compound, symmetry, case, functional, remark, result
Co₃Ti₂Sc, "P4/mmm, tetragonal", -, r2SCAN, -, log-log slope of magnetic moment versus volume 1.81; bulk modulus under hydrostatic loading 141 GPa
Ru₂CuBa₃O₉, "C2/m, monoclinic", -, r²SCAN+U, -, 2p orbital population per O atom (occupied states) 5.1; normalized first moment of the occupied O 2p projected density of states about the VBM -2.85 eV
Ru₂FeTa₃, "Cmmm, orthorhombic", -, r2SCAN, -, ratio of absorption cross-section to particle volume for a small sphere suspended in water at wavelengths of 400 to 700 nm 9.7 μm²/μm³; ratio of absorption cross-section to particle volume for a small sphere suspended in water at wavelengths of 700 to 1350 nm 4.4 μm²/μm³
La2(CN2)3, C2/m, at 300 K, r2SCAN, -, CV/V 1.86 MJ/(m³ K); cubic force at classical thermal amplitudes (% of harmonic) 15
TiNaRbGeO₅, "Aem2, orthorhombic", -, r2SCAN, -, self-trapping energy EST for electrons 1.07 eV; electron polaron level below the CBM 2.25 eV; small electron polaron binding energy on a metal or metalloid site 1.07 eV
BiGa₁₁Nb₁₈, "C2, monoclinic", -, r2SCAN, -, mass per unit volume 8.56 g cm⁻³; formation energy with respect to competing phases 46 meV atom⁻¹; energy of cohesion 5.35 eV/atom; Fermi-level density of states 0.31 per eV per atom
K3Ta3Si2O13, P-62m, -, r²SCAN with spin–orbit coupling, -, spin splitting of the valence band 0.00 meV; magnitude of the conduction-band spin splitting 0.00 meV
Cu₃PdY₃, "Imm2, orthorhombic", -, r2SCAN, -, real part ε1 of the complex permittivity for 633 nm light -10; imaginary part of the dielectric function at 633 nm 10
ordered Sr₀.₂₅Ca₀.₇₅Ag, "Pmm2, orthorhombic", -, r2SCAN, -, ratio of absorption cross-section to particle volume for a small sphere suspended in water at wavelengths of 400 to 700 nm 43 μm²/μm³; ratio of absorption cross-section to particle volume for a small sphere suspended in water at wavelengths of 700 to 1350 nm 6.2 μm²/μm³
SnSiO3, Cmcm, -, vdW-DF, doubtful: it relaxed to a cell whose proportions differ from the given one's by over 8%, electron effective mass 1.16 mₑ
Co3Te8, R-3, -, r2SCAN, -, magnetization M 0.09 μB per atom
AlCd₂NaF₈, "Cmmm, orthorhombic", -, r2SCAN, -, atomic volume 13.4 A^3/atom
In₃Hg₃As₂PSe₃, "Cm, monoclinic", biaxially strained by +4.5% in the (010) plane, PET-MAD-S 1.6 (machine-learned potential), -, lowest zone-center optical phonon frequency (negative if imaginary) 28.96 1/cm
BaCa(CO3)2, P21/m, at 300 K, r2SCAN, -, cubic force at classical thermal amplitudes (% of harmonic) 13
RbSr2Cr2F11, I4/mmm, -, r²SCAN+U, -, density of states effective mass for electrons 4.1 mₑ; electron effective density of states (Nc) at 300 K 2.1e+20 cm^-3; E(next same-spin CB) − E(lowest CB) 0.18 eV; mh 26 mₑ; density of states effective mass of holes 17 mₑ; effective density of states at the valence band edge at 300 K 1.8e+21 cm^-3
BeGeN2, Pna21, Ge vacancy, r²SCAN with HSE06 band edges, further charges may be stable, number of unpaired spins in charge state +4 0.00; number of unpaired spins in charge state +3 1; number of unpaired spins in charge state +2 0.00; number of unpaired spins in charge state +1 1; number of unpaired spins in charge state -1 3; number of unpaired spins in charge state -2 2